Simulation summary

NbVW6 in No. 123 by DFT-r2SCAN → electrons per atom (filled shells, Nb 4d) 4.3, band centre from the Fermi level (filled shells, Nb 4d) -2.59 eV, electrons per atom (filled shells, V 3d) 3.9, band centre from the Fermi level (filled shells, V 3d) -1.75 eV, electrons per atom (filled shells, W 5d) 4.9, band centre from the Fermi level (filled shells, W 5d) -2.65 eV
Re4O9Cl8 in P-1 by r2SCAN+rVV10 → electrons per atom (filled shells, Re 5d) 4.2, band centre from the valence band top (filled shells, Re 5d) -6.08 eV, electrons per atom (filled shells, O 2p) 4.5, band centre from the valence band top (filled shells, O 2p) -4.87 eV, electrons per atom (filled shells, Cl 3p) 5.3, band centre from the valence band top (filled shells, Cl 3p) -3.06 eV
La5Ge2Bi in No. 140 by DFT-r2SCAN → electrons per atom (filled shells, Ge 4p) 2.9, band centre from the Fermi level (filled shells, Ge 4p) -1.70 eV, electrons per atom (filled shells, Bi 6s) 1.6, band centre from the Fermi level (filled shells, Bi 6s) -10.88 eV, electrons per atom (filled shells, Bi 6p) 3.7, band centre from the Fermi level (filled shells, Bi 6p) -2.48 eV
Zn3Ga2Al3 in Cmcm by DFT-r2SCAN → electrons per atom (filled shells, Al 3p) 2.4, band centre from the Fermi level (filled shells, Al 3p) -4.25 eV
CaYMg2 in P4/mmm by DFT-r2SCAN → electrons per atom (filled shells, Y 4d) 2.6, band centre from the Fermi level (filled shells, Y 4d) -1.07 eV
C7H17NO2Si in No. 4 by r2SCAN+rVV10 → electrons per atom (filled shells, C 2p) 3.2, band centre from the valence band top (filled shells, C 2p) -3.78 eV, electrons per atom (filled shells, O 2p) 4.7, band centre from the valence band top (filled shells, O 2p) -2.48 eV
pharmacolite (CaHAsO4·2H2O) by r2SCAN+rVV10 → electrons per atom (filled shells, O 2p) 5.0, band centre from the valence band top (filled shells, O 2p) -2.31 eV
Sr2Pd3Zn in No. 194 by DFT-r2SCAN → electrons per atom (filled shells, Pd 4d) 9.6, band centre from the Fermi level (filled shells, Pd 4d) -2.85 eV, electrons per atom (filled shells, Zn 3d) 10, band centre from the Fermi level (filled shells, Zn 3d) -7.36 eV
C12H13N3O4 in Cc by r2SCAN+rVV10 → electrons per atom (filled shells, N 2p) 2.9, band centre from the valence band top (filled shells, N 2p) -6.72 eV
ScMgHf2N in P4/mmm by DFT-r2SCAN → electrons per atom (filled shells, Sc 3d) 1.9, band centre from the Fermi level (filled shells, Sc 3d) -1.75 eV, electrons per atom (filled shells, Hf 5d) 3.1, band centre from the Fermi level (filled shells, Hf 5d) -1.98 eV, electrons per atom (filled shells, N 2p) 4.1, band centre from the Fermi level (filled shells, N 2p) -5.11 eV
Tl3Y3HfS8 in No. 166 by r2SCAN+rVV10 → electrons per atom (filled shells, Tl 6s) 1.9, band centre from the valence band top (filled shells, Tl 6s) -4.44 eV, electrons per atom (filled shells, Tl 6p) 0.9, electrons per atom (filled shells, Y 4d) 1.8, electrons per atom (filled shells, Hf 5d) 2.5, electrons per atom (filled shells, S 3p) 4.7
PdAgAuIn in No. 216 by DFT-r2SCAN → electrons per atom (filled shells, Pd 4d) 9.5, band centre from the Fermi level (filled shells, Pd 4d) -2.68 eV, electrons per atom (filled shells, Ag 4d) 9.8, band centre from the Fermi level (filled shells, Ag 4d) -4.79 eV, electrons per atom (filled shells, Au 5d) 9.7, band centre from the Fermi level (filled shells, Au 5d) -4.92 eV
C12H16CaN12O16Rb2 in No. 12 by r2SCAN+rVV10 → electrons per atom (filled shells, N 2p) 4.0, band centre from the valence band top (filled shells, N 2p) -4.78 eV, electrons per atom (filled shells, H 1s) 0.4, band centre from the valence band top (filled shells, H 1s) -7.09 eV
Sr6As2PCl3 in C2/m by r2SCAN+rVV10 → electrons per atom (filled shells, Cl 3p) 5.8, band centre from the valence band top (filled shells, Cl 3p) -5.05 eV
Mn2FeF6 in P42/mnm by r2SCAN+U → electrons per atom (filled shells, Mn 3d) 5.1, band centre from the valence band top (filled shells, Mn 3d) -2.60 eV, electrons per atom (filled shells, Fe 3d) 6.1, band centre from the valence band top (filled shells, Fe 3d) -3.30 eV, electrons per atom (filled shells, F 2p) 5.8, band centre from the valence band top (filled shells, F 2p) -5.41 eV
Sr2ScPd3As4 in P-4m2 by DFT-r2SCAN → electrons per atom (filled shells, As 4p) 4.0, band centre from the Fermi level (filled shells, As 4p) -3.25 eV
Co2GeO4 in R-3m by r2SCAN+U → electrons per atom (filled shells, O 2p) 5.2, band centre from the valence band top (filled shells, O 2p) -3.81 eV
Bi3InS6 in No. 36 by r2SCAN+rVV10 → electrons per atom (filled shells, Bi 6s) 2.0, band centre from the valence band top (filled shells, Bi 6s) -9.68 eV, electrons per atom (filled shells, Bi 6p) 2.1, electrons per atom (filled shells, In 5s) 1.0, band centre from the valence band top (filled shells, In 5s) -6.40 eV, electrons per atom (filled shells, In 5p) 1.6
AgNiCl2F3 in No. 15 by r2SCAN+U → electrons per atom (filled shells, Ag 4d) 9.1, band centre from the valence band top (filled shells, Ag 4d) -3.84 eV, electrons per atom (filled shells, Ni 3d) 8.1, band centre from the valence band top (filled shells, Ni 3d) -2.41 eV, electrons per atom (filled shells, Cl 3p) 5.4, band centre from the valence band top (filled shells, Cl 3p) -1.83 eV
La5PtAg4 in No. 123 by DFT-r2SCAN → electrons per atom (filled shells, La 5d) 2.2, band centre from the Fermi level (filled shells, La 5d) -1.95 eV, electrons per atom (filled shells, La 4f) 0.2, band centre from the Fermi level (filled shells, La 4f) -1.75 eV, electrons per atom (filled shells, Pt 5d) 8.9, band centre from the Fermi level (filled shells, Pt 5d) -3.32 eV
C13H19Cl2NO in No. 2 by r2SCAN+rVV10 → electrons per atom (filled shells, N 2p) 3.6, band centre from the valence band top (filled shells, N 2p) -6.91 eV, electrons per atom (filled shells, Cl 3p) 5.4, band centre from the valence band top (filled shells, Cl 3p) -1.24 eV
ZrCuAs2 in No. 129 by DFT-r2SCAN → electrons per atom (filled shells, Zr 4d) 3.1, band centre from the Fermi level (filled shells, Zr 4d) -3.50 eV, electrons per atom (filled shells, Cu 3d) 9.7, band centre from the Fermi level (filled shells, Cu 3d) -3.80 eV, electrons per atom (filled shells, As 4s) 1.6, band centre from the Fermi level (filled shells, As 4s) -12.07 eV
Y2Ru3PtSi4 in No. 115 by DFT-r2SCAN → electrons per atom (filled shells, Y 4d) 2.0, band centre from the Fermi level (filled shells, Y 4d) -2.86 eV, electrons per atom (filled shells, Ru 4d) 7.5, band centre from the Fermi level (filled shells, Ru 4d) -2.63 eV, electrons per atom (filled shells, Pt 5d) 8.9, band centre from the Fermi level (filled shells, Pt 5d) -4.83 eV
Sr3RhZn2 in No. 62 by DFT-r2SCAN → electrons per atom (filled shells, Rh 4d) 9.0, band centre from the Fermi level (filled shells, Rh 4d) -2.01 eV, electrons per atom (filled shells, Zn 3d) 10, band centre from the Fermi level (filled shells, Zn 3d) -7.32 eV